First-principles data

According to DD-r²SCANH with spin-orbit coupling, Ca3Al2Ge3O12 [Ia-3d] has a DD-r2SCANH minimum direct gap minus fundamental gap of 0.00 eV.
At the r²SCAN with HSE06 band edges level, an O self-interstitial (O_i) in Al4SnO7 [Pmn21] shows a charge-state transition level (0/2-) referenced to the VBM of 2.27 eV and a charge-state transition level (0/2-) under the CBM of 2.40 eV.
At the DFT-HSE06 level, cobalt monoboride [P63/mmc] (keeping the PtB lattice) shows a lowest zone-center optical phonon frequency (negative if imaginary) of -627.4 1/cm.
At the DFT-HSE06 level, LiHgAs [Fddd] shows a theoretical E_gap of 0.71 eV.
At the r²SCAN+U level, Sr3Ni2PuO9 [P-3m1] shows a volume magnetization μ0M of 0.24 T and an electron spin polarisation at εF of 100 %.
At the DFT-r2SCAN level, ErCr6Ge6 [Amm2] shows a stiffness coefficient c11 of 268 GPa, a stiffness coefficient c12 of 42.4 GPa, a stiffness coefficient c13 of 49.3 GPa, a stiffness coefficient c22 of 161 GPa, a stiffness coefficient c23 of 17.9 GPa and a stiffness coefficient c33 of 169 GPa.
At the vdW-DF-cx level, CaAg2Ga [R-3m] (remark: doubtful: it relaxed to a cell whose proportions differ from the given one's by over 8%) shows a stiffness matrix element C13 of 33.15 GPa, a stiffness matrix element C33 of 15.85 GPa, a stiffness matrix element C44 of 26.26 GPa, a Poisson's ratio (Hill) of 0.273, a polycrystalline longitudinal sound velocity of 2.852 km/s and a shear sound speed (polycrystalline) of 1.594 km/s.
At the DFT-r2SCAN level, Ti4NbRh3 [P4/mmm] shows an electronic DOS at the Fermi energy of 0.96 per eV per atom.
According to DFT-r2SCAN, a (001)-oriented Sr2BiV3O11 surface [P-1] (top layer O, then O and SrBiO) has a height of occupied surface states above the valence-band maximum (VBM) of 0.12 eV and a mean tensile surface stress (τ11 + τ22)/2 of 0.0 N/m.
According to DFT-HSE06, Hf4CuC2S [P-6m2] has a V/N of 15.3 Å^3/atom.
At the DFT-r2SCAN level, VCr4Mn5 [P4/mmm] shows an electronic DOS at the Fermi energy of 0.54 per eV per atom.
At the rev-vdW-DF2 level, zirconium trisulphide [Cmcm] shows a V/N of 21.1 Å^3/atom.